Computed values

Q: What does PET-OMAD-S (machine-learned potential) give for InGa2AlP4 [P-4m2, No. 115]?
A: The volume of the unit cell is 171.6 Å³, the number of formula units Z is 1 and the volume per atom is 21.46 Å³.